Q: What does r²SCAN+rVV10, Reuss's bound at 300 K give for Mg2CdSeS2 [Cmc21]?
A: The K_R (300 K, r2SCAN+rVV10) is 56.8 GPa.